Calculated properties

We ran SCAN on orthorhombic BaCaNI (Pmm2) and found that its unit-cell volume is 134.3 Å³, its number of atoms in the cell is 4 and its volume per atom is 33.57 Å³. We ran PBEsol on monoclinic Ag2TeS3 (Cc) and found that its unit-cell volume is 524.5 Å³ and its number of formula units Z is 4. We ran HISS on tetragonal CaSn2Se3 (I4/mmm) and found that its unit-cell volume (12 atoms) is 323.1 Å³. We ran MACE-MPA-0 (machine-learned potential) on D03 Fe3Ga (Fm-3m) and found that its unit-cell volume (16 atoms) is 196.9 Å³. We ran PET-MAD-S 1.6 (machine-learned potential) on tetragonal PtHg3Se3Te (P4/mmm) and found that its unit-cell volume is 186.6 Å³ and its number of atoms in the cell is 8. When tetragonal La5Ir2Sb (I4/mcm) is calculated with r2SCAN, the unit-cell volume is 932.8 Å³, the number of atoms in the cell is 32 and the volume per atom is 29.15 Å³. When tetragonal CaRh2GeSi (I4mm) is calculated with r2SCAN, the unit-cell volume (Z = 2) is 172.1 Å³ and the volume per atom is 17.21 Å³. We ran r2SCAN on TaTiWMo (F-43m) and found that its unit-cell volume (Z = 4) is 261.4 Å³. We ran PBE on rhombohedral AlBAs2 (R3m) and found that its unit-cell volume (hexagonal axes, 12 atoms) is 224.4 Å³. When tetragonal Na2Nb2O5F2 (I41md) is calculated with r2SCAN, the unit-cell volume (44 atoms) is 578.2 Å³. When tetragonal RaAg2O4 (I41/a) is calculated with r2SCAN, the unit-cell volume is 442.7 Å³, the number of atoms in the cell is 28 and the volume per atom is 15.81 Å³. When L11 NiCu is calculated with PBEsol, the unit-cell volume (hexagonal axes) is 64.10 Å³ and the number of formula units Z is 3.